DFT results

crystal & symmetry & theory & remark & total magnetic moment [μB per formula unit] \\
\hline
rhombohedral Ti$_3$W$_2$B$_4$C$_4$ & R-3m & PBEsol & - & 0.00 \\
cubic Ba$_2$CePtO$_6$ & Fm-3m & HSE06 & - & 0.00 \\
Zn4TeSeS2 & I-4 & r2SCAN & - & 0.00 \\
MgNi2H5 & Cmmm & r2SCAN & - & 0.00 \\
monoclinic RbNi$_2$P$_2$ & C2/c & r²SCAN+rVV10 & - & 0.00 \\
KTa2Nb2O6 & P4/mmm & r2SCAN & - & 0.00 \\
rhombohedral CsRbNi$_{18}$In$_{16}$Sb$_4$ & R3m & r²SCAN+rVV10 & the magnetic order is undecided & 0.90 \\
tetragonal WAl$_3$ & I4/mmm & r2SCAN & - & 0.00 \\